Simulation summary

compound & symmetry & method & Curie temperature [K] & mean field temperature [K] & Curie Weiss temperature [K] & magnon bandwidth [meV] & spin wave stiffness [meV Å²] & exchange stiffness [pJ/m] \\
\hline
BaV(PO$_{4}$)$_{2}$ & P$\bar{1}$ & r2SCAN+U & 4.7 & 9.9 & 9.9 & 7.9 & 5.4 & 0.01 \\